DFT results

[HSE06, as a correction to r²SCAN+rVV10] K2TiSi3O9 (P63/m), (10-10) surface: surface ionization potential from the HSE06 hybrid functional = 7.63 eV, surface EA (HSE06) = 2.39 eV